Simulation summary

compound  symmetry  case  theory  remark  result  experimental value
rutile titanium dioxide  P42/mnm  hydrogen interstitial  r2SCAN with HSE06 band edges  further charges may be stable  transition level ε(+1/0) measured from the VBM 3.22 eV; transition level ε(+1/0) measured down from the CBM 0.16 eV  -
Sc3Cu4Si2  P-62m  -  DFT (r2SCAN)  -  electric field gradient V_zz at Sc -1.75 ×10²¹ V/m²; EFG asymmetry (Sc) 0.44; magnitude of e²qQ/h at the Sc site 9.31 MHz; highest nuclear quadrupole resonance frequency of scandium 1.95 MHz; electric field gradient V_zz at Si -2.89 ×10²¹ V/m²; EFG asymmetry (Si) 0.00  -
CsRb2Al3F12  R-3m  -  DFT (r2SCAN)  -  magnitude of e²qQ/h at the Rb site 15.9 MHz; highest nuclear quadrupole resonance frequency of rubidium 7.93 MHz; electric field gradient V_zz at Al -3.46 ×10²¹ V/m²; EFG asymmetry (Al) 0.07; magnitude of e²qQ/h at the Al site 12.3 MHz; highest nuclear quadrupole resonance frequency of aluminum 3.67 MHz  -
Fe3Se4  C2/m  -  DFT (r2SCAN)  -  elastic tensor component C11 24.5 GPa; elastic tensor component C12 17.7 GPa; elastic tensor component C13 21.4 GPa; elastic tensor component C22 104 GPa; elastic tensor component C23 33.5 GPa; elastic tensor component C33 64.0 GPa  -
Cd3Zn2Te5  I-4m2  -  LDA+SOC  doubtful: it includes the strain energy of another functional's geometry  formation enthalpy -0.34 eV atom⁻¹  -
Zr2FeIr3  R-3m  -  DFT (r2SCAN)  -  mean atomic volume 16.3 Å^3/atom  -
NbBSe  R-3m  -0.75% uniaxial strain along [1-100]  rVV10  -  lowest optical phonon frequency at Γ (imaginary shown as negative) 97.76 1/cm  -
Sn2PtSe6  P-31m  -  DFT-LDA  without LO-TO splitting  highest optical phonon frequency at Γ 234 1/cm  -
K5Y2Si4O13F  P21/m  F vacancy  r2SCAN with HSE06 band edges  further charges may be stable  N_unpaired (q = +1) 0.00; N_unpaired (q = 0) 1; N_unpaired (q = -1) 0.00  -
Ba2Au3Ga5  Ibam  -  DFT (r2SCAN)  -  number of 5p electrons per barium atom in filled states 5.9; centroid of the occupied Ba 5p PDOS (E_F = 0) -13.40 eV; number of 5d electrons per gold atom in filled states 9.6; centroid of the occupied Au 5d PDOS (E_F = 0) -4.86 eV; number of 4s electrons per gallium atom in filled states 1.3; centroid of the occupied Ga 4s PDOS (E_F = 0) -6.07 eV  -
ZrSnTe4  Cmc21  -  r2SCAN+SOC  The undoped crystal's own electrons and holes change the coefficient by 10 μV/K or more up to 10¹⁹ per cm³ at 600 K and up to 10²⁰ at 900 K, and the second set's often at heavier doping and lower temperature too. Those values hang on the gap, and on giving electrons and holes the same relaxation time. r2SCAN usually makes a gap too narrow. HSE06 gives these bands a gap of 0.50 eV  intrinsic carrier concentration n_i at T = 300 K 6e+16 per cm³; intrinsic carrier concentration n_i at T = 600 K 2.9e+18 per cm³; intrinsic carrier concentration n_i at T = 900 K 1.6e+19 per cm³  -
TlBaVO4  Pnma  -  r2SCAN+rVV10  -  modulus of rigidity 23 GPa; elastic modulus 60 GPa  -
Co2ZrAl  Fm-3m  -  DFT (r2SCAN)  -  net spin moment 0.00 μ_B/atom  saturation moment per atom 0.152 μB (L2_1)
Ba2HfTaO6  P4/mmm  -  LAK  -  electronic DOS in a window of about ±0.2 eV centered on the Fermi energy 0.252 states/eV per atom  -
MgMoN2  P63/mmc  -  hybrid DFT (HSE06)  -  computed band gap E_g 1.24 eV  -
thortveitite-type manganese pyroarsenate(001) slab  -  terminated by a half-occupied layer of Mn, with 2 O beneath  r2SCAN+U  -  surface formation energy 0.70 J m-2  -